Simulation summary

monoclinic Ag2Au6In (No. 12) / r²SCAN / unit-cell volume (18 atoms) 321.4 Å³ / volume per atom 17.85 Å³